Computed values

PET-OMAD-S (machine-learned potential) gives Pb substituting for In in Ni3AuInBi in P3m1 (1 in 6) a substitution energy of 0.90 eV.
GGA-PBEsol predicts that CTiV in P3m1 (m/n superlattice, m = 3, n = 3) has a calculated density of 5.267 g/cm³, a mean nearest-neighbor separation of 2.047 Å, a lattice constant a of 2.938 Å, a lattice constant c of 14.02 Å, a mean interatomic distance between vanadium and its 3 nearest neighbouring atoms of 2.020 Å and a mean interatomic distance between titanium and its 3 nearest neighbouring atoms of 2.084 Å.
r²SCAN gives the (100) facet of Tb$_{3}$MnB$_{7}$ in Cmcm (terminated by Tb$_{3}$MnB$_{7}$ over Tb$_{3}$MnB$_{7}$) a γ$_{surf}$ of 2.22 J/m^2.
r²SCAN predicts that Fe$_{5}$Ni$_{6}$Ga in Immm has a shear modulus μ of 79.6 GPa, a modulus of elasticity in tension of 209 GPa, a negative ratio of transverse to axial strain of 0.31, a calculated density of 8.56 g/cm³, a bulk modulus of 183 GPa and a universal anisotropy index A^U of 1.0.
r²SCAN with HSE06 band edges gives a V$_{\mathrm{O}}$ center in Bi$_{3}$SbO$_{7}$ in P$\bar{1}$ (Wyckoff 2i, x = 0.47, y = 0.38, z = 0.18, growth conditions giving the defect its lowest formation energy) (remark: further charges may be stable) a defect formation enthalpy with the Fermi energy at midgap of 0.57 eV.
PET-OMat-S (machine-learned potential) predicts that Hf$_{2}$CSn MAX phase (strained +2.25% in shear between [1$\bar{1}$00] and [0001]) has a softest optical mode frequency at q = 0 (negative if unstable) of 50.39 cm^-1.
HSE predicts that the (001) surface of RhAg2F8 in C2/m (8.7 Å film) (remark: doubtful) has a surface ionization potential of 8.49 eV.
SOGGA predicts that an O$_{\mathrm{F}}$ center in RbScHgF$_{6}$ in P312 (16.7% O-doped) has a calculated energy gap between occupied and unoccupied states of 0.386 eV.
r²SCAN predicts that Zr$_{4}$Ir$_{3}$Pd in Pm has a Re ε$_{r}$ at 633 nm wavelength of 7.4 and an imaginary part of the relative permittivity at 633 nm of 19.
r²SCAN gives ZrOSe in P2$_{1}$3 an elastic stiffness C11 of 198 GPa, an elastic stiffness C12 of 101 GPa and an elastic stiffness C44 of 59.8 GPa.
r²SCAN predicts that Sc$_{3}$IrZn in Cmcm has an EFG V$_{zz}$ (Zn) of -0.15 ×10²¹ V/m², a Zn quadrupolar asymmetry parameter η$_{Q}$ of 0.40, a Zn quadrupolar coupling constant C$_{Q}$ (absolute value) of 0.437 MHz and a highest nuclear quadrupole resonance frequency of zinc of 0.127 MHz.
r²SCAN gives Fe3GaSi2 in P6/mmm a net spin moment of 0.00 μ_B/atom.
r²SCAN gives Hf3Fe2Zn in P4/mmm an unscreened plasma frequency of 3.29 eV, a v$_{F}$,rms of 3.74 ×10⁵ m/s, a ρλ of 18.0 ×10⁻¹⁶ Ω m², a lowest Drude plasma frequency of 1.49 eV, an ω$_{p}$,max of 3.89 eV and a resistivity scaling figure of merit ρλ for the best axis of 13.1 ×10⁻¹⁶ Ω m².
r²SCAN predicts that Sc4CoPt2Zn in R-3m (remark: metallic, and in good metals electrons carry most of the heat) has a B/G ratio of 2.34, a compressional wave velocity of 4.80 km/s, a shear wave velocity of 2.51 km/s, a Debye sound velocity v$_{D}$ of 2.80 km/s, a T$_{Debye}$ of 322 K and a minimum lattice thermal conductivity of 0.81 W/m-K.
r²SCAN gives HfTaB$_{3}$ in Cmcm a Re ε$_{r}$ at 633 nm wavelength of 2.6 and an imaginary part of the relative permittivity at 633 nm of 22.
vdW-DF2 predicts that Au8Zn2Sn in C2/m has a D(E) averaged from about 0.4 eV below to about 0.4 eV above E$_{F}$ of 0.272 states/eV per atom.